Task: estimate the r2SCAN meta-GGA result for monoclinic Ga2 Mn1 Pd8 (space group No. 12).
Answer: product of resistivity and electron mean free path along the least favourable axis 18.6 ×10⁻¹⁶ Ω m²

Task: estimate the r2SCAN+D4 result for neutral v_{Zn} (site 2 of 5) in trigonal Mg1 S3 Te3 Zn5 (space group No. 156) (36 atoms per supercell, pure elements as reference).
Answer: formation energy 2.23 eV

Q: What does DFT (PBEsol) give for SrTaNiAs2 (space group I-4m2)?
A: The volumetric mass density is 7.881 g/cm³, the average nearest-neighbor distance ⟨d_NN⟩ is 2.652 Å, the unit cell dimension a is 3.934 Å, the cell parameter along the c axis is 12.99 Å and the mean bond length between the Ta site and its 4 nearest neighbours is 2.499 Å.

Q: What does r2SCAN meta-GGA give for the (211) surface of Ga4Sb3As (space group I-42m)?
A: The surface formation energy is 0.65 J m-2.

Task: estimate the r2SCAN + spin-orbit coupling result for monoclinic Sb1 Se2 (space group No. 8).
Answer: VB spin splitting 24 meV, valence-band spin-splitting coefficient α 0.62 eV Å, conduction-band spin splitting 14 meV and conduction band spin splitting parameter α_c 0.66 eV Å

Q: What does r2SCAN meta-GGA give for tetragonal Ga4 Pt1 Sn2 Sr2 (space group No. 139)?
A: The density of states at the Fermi energy is 0.29 per eV per atom.

Task: estimate the r2SCAN+rVV10 with HSE06 band edges result for the MoSi2(110)/single-layer arsenene contact (remark: this method failed a lab check: a barrier's change between two contacts, against spectra).
Answer: Schottky barrier Φ_n 0.753 eV and Schottky barrier Φ_p 1.352 eV

Task: estimate the r2SCAN + spin-orbit coupling result for monoclinic Mn3 O4 Rb2 (space group No. 15).
Answer: magnetocrystalline anisotropy energy 0.010 meV per magnetic atom

Q: What does HSE06 hybrid DFT give for NaGe(CO3)(PO4) (space group P21/m)?
A: The calculated band-gap energy is 6.38 eV.

Task: estimate the r2SCAN meta-GGA result for tetragonal Nb1 Sb1 V2 (space group No. 131) (remark: The state that began with all its spins parallel has lost its moments, and lies 3.4 meV per spin above this order in r2SCAN, which is far less than parallel spins do in the model. So its spins don't follow the model, and none of these values can be relied on).
Answer: mean local plus induced spin moment per V atom 0.40 μ_B

Task: estimate the r2SCAN with HSE06 band edges result for Mo3Ge on H-terminated diamond(111) (remark: this method failed its lab check).
Answer: Schottky barrier Φ_n 4.77 eV and Schottky barrier Φ_p 0.53 eV

Q: What does r2SCAN meta-GGA give for monoclinic Cu2 S3 Si1 Te1 Zn1 (space group No. 8)?
A: The relative change in cell parameter a (%) for a relative volume change of 1% is 0.31, the per cent change in b-axis length for a unit-cell volume change of 1 per cent is 0.38 and the percent change in lattice parameter c per 1% change in volume is 0.30.